DFT results

Ag<sub>2</sub>SbTe<sub>2</sub> (P-1) by r²SCAN+rVV10 -> rigidity modulus 13.1 GPa, Young's modulus (Y) 34.8 GPa, ν 0.32, ρ<sub>calc</sub> 7.00 g/cm³, B 30.2 GPa, universal anisotropic index 1.7
BiHgBaNa (F-43m), +0.5% biaxial strain in the (111) plane by vdW-DF-C09 (remark: doubtful) -> conduction-band effective mass 0.31 m₀
AuYTe<sub>2</sub> (R3m), at 300 K by r²SCAN+rVV10 -> v<sub>median</sub> of heat carriers along the axis of largest κ 1.1 km s⁻¹, median relaxation time τ of the heat carriers in the direction of maximum thermal conductivity 18 ps
Ag<sub>2</sub>Co<sub>2</sub>La<sub>7</sub> (Imm2) by DFT-r2SCAN -> resistivity × MFP, worst axis 48.7 ×10⁻¹⁶ Ω m²
BiSbTe<sub>3</sub> (P2/m), at 0.5 GPa by r²SCAN+D3(BJ) -> lowest q = 0 optical phonon frequency ν<sub>opt</sub> (minus sign if imaginary) 35.97 cm^-1
Hf<sub>2</sub>Ge (I4/mcm), +1.5% shear strain between [001] and [110] by TASK -> DOS within ~0.2 eV of E<sub>F</sub> 0.276 states/eV per atom
scheelite-type BaWO4 (I41/a) by HSE06+D3 -> heat of formation -2.68 eV atom⁻¹ [measured: formation enthalpy -402 kcal/mol (298 K)]
HgCu<sub>2</sub>SiS<sub>4</sub> (I-42m) by DFT-r2SCAN (remark: without LO-TO splitting) -> highest-frequency Γ mode without LO–TO splitting 504 cm^-1
AlOs (110) surface (Pm-3m), 10.6 Å film by HSEsol -> work function φ 5.03 eV
PuCe<sub>2</sub>K<sub>3</sub>Te<sub>6</sub> (C2/m) by r²SCAN+rVV10 -> total magnetic moment per atom 0.58 Bohr magnetons per atom
Pd<sub>4</sub>Si (Fdd2), gallium on the silicon site, 1 in 6 by TM (remark: doubtful: it includes the strain energy of another functional's geometry) -> substitution energy E<sub>sub</sub> 0.52 eV
In<sub>2</sub>Hf<sub>8</sub>C<sub>3</sub>N<sub>3</sub> (P-3m1) by DFT-r2SCAN -> 5d-projected electron count per Hf site in the occupied bands 2.7, band center ε_5d − E<sub>F</sub> of occupied Hf states -3.61 eV, 5s-projected electron count per In site in the occupied bands 1.1, band center ε_5s − E<sub>F</sub> of occupied In states -5.78 eV, 5p-projected electron count per In site in the occupied bands 2.2, band center ε_5p − E<sub>F</sub> of occupied In states -2.94 eV
V<sub>3</sub>P<sub>2</sub> (P4/m) by DFT-r2SCAN -> normalized volume derivative of the magnetic moment, (V/M)(dM/dV) 6.34, B 156 GPa
amorphous Mg70Cu21Au9 by DFT-r2SCAN (remark: a learned potential made the glass; this method failed its lab check) -> κ<sub>e</sub> + κ<sub>L</sub> at 100 K 4.50 W/(m·K), κ<sub>e</sub> + κ<sub>L</sub> at 150 K 6.33 W/(m·K), κ<sub>e</sub> + κ<sub>L</sub> at 200 K 7.99 W/(m·K), κ<sub>e</sub> + κ<sub>L</sub> at 250 K 9.59 W/(m·K), κ<sub>e</sub> + κ<sub>L</sub> at 400 K 14.7 W/(m·K), κ<sub>e</sub> + κ<sub>L</sub> at 500 K 18.5 W/(m·K)
Rh2GaAl (Pmma) by DFT-r2SCAN -> magnitude of the Al quadrupole coupling constant 0.575 MHz, max. NQR freq. (Al) 0.156 MHz
MgLiRbS<sub>2</sub> (I-4m2) by DFT-r2SCAN -> conduction-band effective mass 0.32 m₀